First-principles data

With r2SCAN, we obtain for intermetallic ScHfRu2 (P4/mmm, No. 123) a ⟨ε_2^inter⟩ (800–2500 nm) of 8.0.

Calculations on Ti6TaIn (R-3m) with r2SCAN yield a ⟨ε_2^inter⟩ (800–2500 nm) of 37.

Calculations on intermetallic Nb2RhGa (Pmmm, No. 47) with r2SCAN yield a ⟨ε_2^inter⟩ (800–2500 nm) of 36.

Calculations on Ag4SbTe (P4/mmm) with r2SCAN yield a ⟨ε_2^inter⟩ (800–2500 nm) of 15.

Calculations on YMgB4 (yttrium magnesium boride) (Pbam, No. 55) with r2SCAN yield a ⟨ε_2^inter⟩ (800–2500 nm) of 11.

With r2SCAN, we obtain for Sc4RhAgGa2 (R-3m) a ⟨ε_2^inter⟩ (800–2500 nm) of 23.

Calculations on LaRuGe (lanthanum ruthenium germanide) (I4/mmm, No. 139) with r2SCAN yield a ⟨ε_2^inter⟩ (800–2500 nm) of 19.

Calculations on intermetallic Ti2Ta4W3 (P-3m1, No. 164) with r2SCAN yield a ⟨ε_2^inter⟩ (800–2500 nm) of 52.

Calculations on RhCuGe (rhodium copper germanide) (P4/nmm, No. 129) with r2SCAN yield a ⟨ε_2^inter⟩ (800–2500 nm) of 22.

Calculations on Ni2AgGa2 (P4/mbm) with r2SCAN yield a ⟨ε_2^inter⟩ (800–2500 nm) of 22.

With r2SCAN, we obtain for Mg8IrGe2 (magnesium iridium germanide) (C2/m, No. 12) a ⟨ε_2^inter⟩ (800–2500 nm) of 24.

With r2SCAN, we obtain for Y9In3C2 (yttrium indium carbide) (P-3m1, No. 164) a ⟨ε_2^inter⟩ (800–2500 nm) of 19.

With r2SCAN, we obtain for Y3Au4Ge2Si2 (Immm, No. 71) a ⟨ε_2^inter⟩ (800–2500 nm) of 23.

With r2SCAN, we obtain for La2Mg (I4/mmm) a ⟨ε_2^inter⟩ (800–2500 nm) of 40.

Calculations on CeEuN2 (cerium europium nitride) (R-3m, No. 166) with r2SCAN yield a ⟨ε_2^inter⟩ (800–2500 nm) of 9.2.

With r2SCAN, we obtain for MgVRhIr (P4mm) a ⟨ε_2^inter⟩ (800–2500 nm) of 32.

Calculations on ZrTaC2 (zirconium tantalum carbide) (R-3m, No. 166) with r2SCAN yield a ⟨ε_2^inter⟩ (800–2500 nm) of 14.

Calculations on intermetallic TiRh2Cd (P4/mmm, No. 123) with r2SCAN yield a ⟨ε_2^inter⟩ (800–2500 nm) of 39.

With r2SCAN, we obtain for intermetallic Mg3WPd12 (P4/mmm, No. 123) a ⟨ε_2^inter⟩ (800–2500 nm) of 55.

With r2SCAN, we obtain for intermetallic LaCuGa6 (P4/mmm, No. 123) a ⟨ε_2^inter⟩ (800–2500 nm) of 50.

With r2SCAN, we obtain for intermetallic Hf2TiFe3 (P4/mmm, No. 123) a ⟨ε_2^inter⟩ (800–2500 nm) of 26.

Calculations on intermetallic Ti3Ru2Zn (P4/mmm, No. 123) with r2SCAN yield a ⟨ε_2^inter⟩ (800–2500 nm) of 32.

Calculations on Na9Sn4 (P63/mmc) with r2SCAN yield a ⟨ε_2^inter⟩ (800–2500 nm) of 11.

With r2SCAN, we obtain for Sc2Rh4GaGe (scandium rhodium gallium germanide) (P4/mmm, No. 123) a ⟨ε_2^inter⟩ (800–2500 nm) of 16.

Calculations on GaZr2Te4 (gallium zirconium telluride) (C2/m, No. 12) with r2SCAN+rVV10 yield a ⟨ε_2^inter⟩ (800–2500 nm) of 10.

With r2SCAN, we obtain for Sr2Cu4AuSb3 (strontium copper gold antimonide) (P-4m2, No. 115) a ⟨ε_2^inter⟩ (800–2500 nm) of 18.

Calculations on La3RhPdPtSn3 (P-6, No. 174) with r2SCAN yield a ⟨ε_2^inter⟩ (800–2500 nm) of 20.

With r2SCAN, we obtain for intermetallic YRhGa4Al (P4/mmm, No. 123) a ⟨ε_2^inter⟩ (800–2500 nm) of 29.

With r2SCAN, we obtain for intermetallic Ni3PtAl4 (P4/mmm, No. 123) a ⟨ε_2^inter⟩ (800–2500 nm) of 14.

Calculations on Ti3WB4 (titanium tungsten boride) (Pm, No. 6) with r2SCAN yield a ⟨ε_2^inter⟩ (800–2500 nm) of 27.

With r2SCAN, we obtain for HfTiNi2Cu2Al2 (P-4m2, No. 115) a ⟨ε_2^inter⟩ (800–2500 nm) of 35.